Simulation summary

Crystal	Symmetry	Case	Functional	Lowest optical phonon at the zone centre (negative if imaginary) [cm⁻¹]
MgCa3O4	P-43m	on the lattice of MgCd3O4	hybrid DFT (HSE06)	154.3